DFT results

MgZnCoF6 (P-31c, no. 163) / r2SCAN+U / G: 45.3 GPa / modulus of elasticity in tension: 119 GPa / Poisson's ratio ν: 0.31 / ρ: 4.35 g/cm³ / hydrostatic bulk modulus: 103 GPa / A^U: 0.48
TlPrP2S7 (P2_1/c, no. 14) / r2SCAN+rVV10 / G: 13.7 GPa / modulus of elasticity in tension: 35.5 GPa / Poisson's ratio ν: 0.30 / ρ: 3.90 g/cm³ / hydrostatic bulk modulus: 28.7 GPa / A^U: 0.52
Ti8Rh7Al15 (Imm2, no. 44) / r²SCAN / G: 94 GPa / modulus of elasticity in tension: 236 GPa
Li2MgGeTe4 (I-4) / r²SCAN / G: 11 GPa / modulus of elasticity in tension: 29 GPa